Computed values

Q: What does PET-OMAD-S+D3(BJ) (machine-learned potential) give for sphalerite ZnTe?
A: The unit-cell volume is 215.8 Å³ and the number of formula units Z is 4.

Q: What does DFT-PBE give for rock-salt SnSe?
A: The volume of the conventional unit cell is 222.8 Å³ and the number of formula units Z is 4.